Calculated properties

Calculations on Al on Si's site in Cu2SiSeS2 [Imm2] (in the growth that favours it most) with r2SCAN with HSE06 band edges yield a formation energy (charge 0, Fermi level at VBM) of 0.85 eV and a formation energy (charge -1, Fermi level at VBM) of 0.91 eV. With r2SCAN with HSE06 band edges, we obtain for Y substituting for Th (Y_Th) in Rb₂ThF₆ [No. 189] (at the chemical potential limit most favorable to the defect) (remark: further charges may be stable) a formation energy (charge 0, Fermi level at VBM) of 0.28 eV and a formation energy (charge -1, Fermi level at VBM) of 3.22 eV. Calculations on Cl substituting for O (Cl_O) in β-K₂CO₃ (at (0.17, 0.4, 0.69), Wyckoff 8f, defect E_form minimized over allowed chemical potentials) with r2SCAN with HSE06 band edges yield a formation energy (charge +1, Fermi level at VBM) of 0.44 eV, a formation energy (charge 0, Fermi level at VBM) of 3.15 eV and a formation energy (charge -1, Fermi level at VBM) of 6.66 eV. Calculations on Si substituting for As (Si_As) in Hg₂(AsO₄)F [No. 15] (Δμ from equilibrium with the host's decomposition products) with r2SCAN with HSE06 band edges (remark: further charges may be stable) yield a formation energy (charge 0, Fermi level at VBM) of 2.60 eV and a formation energy (charge -1, Fermi level at VBM) of 3.34 eV. With r2SCAN with HSE06 band edges, we obtain for an In vacancy defect (Vac_In) in Bi₃In₅S₁₂ [No. 12] (Wyckoff position 2c at (0, 0, 0.5), growth conditions giving the defect its lowest formation energy) (remark: further charges may be stable) a formation energy (charge +1, Fermi level at VBM) of 0.94 eV, a formation energy (charge -1, Fermi level at VBM) of 3.01 eV and a formation energy (charge -3, Fermi level at VBM) of 4.06 eV. Calculations on N substituting for O (N_O) in InGaO₃ [No. 148] (at the chemical potential limit most favorable to the defect) with r2SCAN with HSE06 band edges (remark: further charges may be stable) yield a formation energy (charge +3, Fermi level at VBM) of -1.01 eV, a formation energy (charge +2, Fermi level at VBM) of -0.05 eV, a formation energy (charge +1, Fermi level at VBM) of 1.46 eV, a formation energy (charge 0, Fermi level at VBM) of 2.85 eV and a formation energy (charge -1, Fermi level at VBM) of 5.10 eV. Calculations on N substituting for O (N_O) in tetragonal PbTiO₃ [No. 99] (Wyckoff position 2c at (0.5, 0, 0.35), growth conditions giving the defect its lowest formation energy) with r2SCAN with HSE06 band edges yield a formation energy (charge +3, Fermi level at VBM) of 1.41 eV, a formation energy (charge +2, Fermi level at VBM) of 1.74 eV, a formation energy (charge 0, Fermi level at VBM) of 3.24 eV and a formation energy (charge -1, Fermi level at VBM) of 3.87 eV. Calculations on N on O's site in Ti2SnO6 [P-31m] (in the growth that favours it most) with r2SCAN with HSE06 band edges yield a formation energy (charge +2, Fermi level at VBM) of -0.90 eV, a formation energy (charge 0, Fermi level at VBM) of 2.91 eV and a formation energy (charge -1, Fermi level at VBM) of 4.80 eV. With r2SCAN+rVV10 with HSE06 band edges, we obtain for an Au-on-Sm antisite in Au₃Bi₄Sm₃ [I4̄3d, No. 220] (in the growth that favours it most) (remark: further charges may be stable) a formation energy (charge 0, Fermi level at VBM) of 2.39 eV, a formation energy (charge -1, Fermi level at VBM) of 2.40 eV, a formation energy (charge -2, Fermi level at VBM) of 2.44 eV and a formation energy (charge -3, Fermi level at VBM) of 4.01 eV. Calculations on As substituting for Se (As_Se) in RhPSe [No. 198] (at the chemical potential limit most favorable to the defect) with r2SCAN with HSE06 band edges yield a formation energy (charge 0, Fermi level at VBM) of 1.20 eV and a formation energy (charge -1, Fermi level at VBM) of 1.21 eV. Calculations on a Zr vacancy defect (Vac_Zr) in Zr₅Ti₇O₂₄ [No. 7] (2a site (0.78, 0.25, 0.72), most favorable growth conditions for the defect) with r2SCAN with HSE06 band edges yield a formation energy (charge -3, Fermi level at VBM) of 11.55 eV and a formation energy (charge -4, Fermi level at VBM) of 12.92 eV. With r2SCAN with HSE06 band edges, we obtain for In on Cd's site in CdGeN2 [Pna21] (in equilibrium with the phases into which the crystal would decompose) a formation energy (charge +1, Fermi level at VBM) of -2.29 eV and a formation energy (charge 0, Fermi level at VBM) of -0.05 eV.